InGaN₂ (010) [wurtzite (10-10)]/thulium nitride (100) junction by r2SCAN+rVV10 → work of separation 1.44 J/m², shortest distance across 2.03 Å, interface dipole 1.39 eV
vanadium nitride (100)/strontium disulfide (112) junction by r2SCAN+rVV10 (remark: this method failed a lab check: work of separation) → work of separation 0.984 J/m²
sodium chloride (110)/BST50 (100) [perovskite (110)] junction, lattice match 2 by r2SCAN+rVV10 → work of separation 0.549 J/m², shortest distance across 2.17 Å, interface dipole -1.15 eV
Fm-3m SrCl2(111) on R3m ZrCl2(0001) by r2SCAN+rVV10 → work of separation 0.169 J/m², shortest distance across 3.31 Å, interface dipole 0.217 eV
P63/mmc WB2(0001) on P63mc Ru7B3(10-10) by r2SCAN+rVV10 → work of separation 5.63 J/m², shortest distance across 2.42 Å, contact potential 0.09 eV
titanium aluminide (101) on a thorium dioxide (111) substrate by r2SCAN+rVV10 (remark: this method failed a lab check: a work of adhesion's change between two substrates) → work of separation 1.29 J/m², work of adhesion (at most twice the metal's surface energy) 1.29 J/m², contact angle 112 degrees
niobium diboride (101̄1)/copper gallium telluride (110) junction by r2SCAN+rVV10 (remark: this method failed a lab check: work of separation) → work of separation 1.12 J/m²
iron (110) on an aluminum fluoride (101̄0) substrate by r2SCAN+rVV10 (remark: this method failed a lab check: a work of adhesion's change between two substrates) → work of separation 0.85 J/m², work of adhesion (at most twice the metal's surface energy) 0.85 J/m², contact angle 135 degrees
Na(110) on Ta-ended Ta2AlC(0001) (211 MAX structure) by r2SCAN+rVV10 → work of separation 1.58 J/m², work of adhesion (at most twice the metal's surface energy) 0.53 J/m², contact angle 0 degrees, spacing 2.87 Å
P6/mmm LaCu2(0001) on Fm-3m Cu(100), fit 4 by r2SCAN+rVV10 → work of separation 3.02 J/m², shortest distance across 2.29 Å, contact potential -0.354 eV
AgScO₂ (011̄2)/germanium (100) junction by r2SCAN+rVV10 → work of separation 1.08 J/m², shortest distance across 1.88 Å, interface dipole -0.60 eV
silver (111)/lithium antimonide (111) junction, lattice match 4 by r2SCAN+rVV10 (remark: this method failed a lab check: work of separation) → work of separation 0.979 J/m²
Fm-3m NaF(100) on I4/mmm SnF4(001) by r2SCAN+rVV10 → work of separation 0.140 J/m², shortest distance across 2.51 Å, interface dipole -0.171 eV
rhodium (001) on a Sn-terminated calcium stannate (010) substrate by r2SCAN+rVV10 (remark: this method failed a lab check: a work of adhesion's change between two substrates) → work of separation 2.25 J/m², work of adhesion (at most twice the metal's surface energy) 2.25 J/m², contact angle 106 degrees
Pmn21 Ag3AsS4(110) on P-1 HfZrO4(101) [baddeleyite (-101)] by r2SCAN+rVV10 → work of separation 0.62 J/m², shortest distance across 2.18 Å, interface dipole 0.18 eV
LaHBr₂ in bilayer form by r2SCAN+rVV10 → work of separation 0.193 J/m², shear stiffness 10.3 GPa/nm, gap between the layers' outermost nuclei 3.10 Å
gallium (010) on a sodium tantalate (001) substrate by r2SCAN+rVV10 (remark: this method failed a lab check: a work of adhesion's change between two substrates) → work of separation 0.86 J/m², work of adhesion (at most twice the metal's surface energy) 0.86 J/m², contact angle 111 degrees
P21/m HfSe3(001) on I41/a SrWO4(001) by r2SCAN+rVV10 → work of separation 0.268 J/m², shortest distance across 3.10 Å, interface dipole -0.153 eV
Zr₃Si (110)/gadolinium tantalate (001) junction by r2SCAN+rVV10 (remark: this method failed a lab check: work of separation) → work of separation 2.37 J/m²
titanium (0001)/GST124 (0001) junction by r2SCAN+rVV10 (remark: this method failed a lab check: work of separation) → work of separation 2.29 J/m²
molybdenum trioxide (100)/bismuth indate (110) junction by r2SCAN+rVV10 → work of separation 0.296 J/m², shortest distance across 2.73 Å, interface dipole 1.97 eV
zinc diselenide (110)/RbHoO₂ (0001) junction by r2SCAN+rVV10 → work of separation 0.45 J/m², shortest distance across 3.31 Å, interface dipole 3.66 eV
hafnium nitride (100)/silica (110) (I4̄2d) junction by r2SCAN+rVV10 (remark: this method failed a lab check: work of separation) → work of separation 1.25 J/m²
I4/mcm Zr2Si(101) on P63mc AlN(11-20), fit 2 by r2SCAN+rVV10 (remark: this method failed a lab check: work of separation) → work of separation 2.47 J/m²
F-43m AlP(110) on F-43m SiC(110) by r2SCAN+rVV10 → work of separation 2.58 J/m², shortest distance across 1.89 Å, interface dipole -0.384 eV
zinc oxide (101̄0)/rhombohedral gallium oxide (011̄2) junction, lattice match 2 by r2SCAN+rVV10 → work of separation 1.31 J/m², shortest distance across 1.93 Å, interface dipole 0.0441 eV
P63mc InN(11-20) on Pnma SrZrO3(010) by r2SCAN+rVV10 → work of separation 2.37 J/m², shortest distance across 2.16 Å, interface dipole 0.84 eV
gold (111) on a lanthanum oxyorthosilicate (1̄01) substrate by r2SCAN+rVV10 (remark: this method failed a lab check: a work of adhesion's change between two substrates) → work of separation 0.720 J/m², work of adhesion (at most twice the metal's surface energy) 0.715 J/m², contact angle 115 degrees
TiNb₃O₆ (112̄0)/bismuth dioxide (001) junction by r2SCAN+rVV10 → work of separation 2.47 J/m², shortest distance across 1.68 Å, interface dipole -0.10 eV
copper(I) bromide (110)/copper germanium selenide (010) junction by r2SCAN+rVV10 → work of separation 0.630 J/m², shortest distance across 2.30 Å, interface dipole -0.0712 eV
tantalum dioxide (100)/Mo₃Ge (110) junction by r2SCAN+rVV10 → work of separation 2.51 J/m², shortest distance across 2.03 Å, contact potential 0.69 eV
tantalum monoboride (001)/CuAl (112̄) junction by r2SCAN+rVV10 → work of separation 4.01 J/m², shortest distance across 2.13 Å, contact potential -0.67 eV